Formula  Space group  Theory  Shear modulus [GPa]  Young's modulus [GPa]
Al<sub>3</sub>ZnNiPr  P-6m2  r²SCAN  65  161